First-principles data

Compound, Symmetry, Functional, Remark, Total magnetic moment [μB per formula unit]
InSCl, "R3m, No. 160", HSE06+D3, -, 0.00
Mn₄Na₄PAs₃, "Pmm2, No. 25", DFT (LDA), another spin order may be lower, 6.08
Ti₃SBr₇, "P3m1, No. 156", r2SCAN+rVV10, -, 3.00
Co₂NaSi₄, "R-3m, No. 166", DFT-r2SCAN, -, 0.00
CaNi12, I4/mmm, DFT-r2SCAN, -, 7.9
FeMnNa₂F₆, "P4/mbm, No. 127", PBE+U, -, 0.00
Al₂NiMn, "P4/mmm, No. 123", LDA+SOC, -, 2.12
MgPb₃S₄, "R-3m, No. 166", r2SCAN+rVV10, -, 0.00
Pt₂YSi₂, "I4/mmm, No. 139", r2SCAN+rVV10, -, 0.00
Ti2Mo2N3, I4/mmm, DFT-r2SCAN, -, 0.00
Au₁₄GdNaSe₁₆, "C2/m, No. 12", r2SCAN+rVV10, the magnetic order is undecided, 7.00
Sn₄Au₃Li, "P6₃mc, No. 186", DFT-PBE, -, 0.00
RhRuGeAs₃, "Pm, No. 6", DFT-r2SCAN, -, 0.00
Bi₃Y₄CsTe₂, "R-3m, No. 166", r2SCAN+rVV10, -, 0.00
WMn4Al, F-43m, PBEsol+SOC, doubtful; other calculations of this phase find no net moment, 1.29
Mg7Zn2Fe21O39N, Cm, DFT-r2SCAN, -, 74.94
BeHf, "Cmcm, No. 63", DFT-r2SCAN, -, 0.3
RuBiSe, "P2₁/c, No. 14", r2SCAN+rVV10, -, 0.00
Gd4ZrO4Se4, C2/m, DFT-r2SCAN, -, 0.00
Ni3ZrO5, P-1, r2SCAN+U, -, 0.00
L12 AlNi₃, -, DFT-PBEsol, -, 0.69
Mn₅VO₈, "C2/m, No. 12", DFT-r2SCAN, -, 5.00
shandite (Pb₂Ni₃S₂), -, DFT-r2SCAN, -, 0.00
Np₂Ra₃N₆, "I4/mmm, No. 139", DFT-r2SCAN, -, 0.00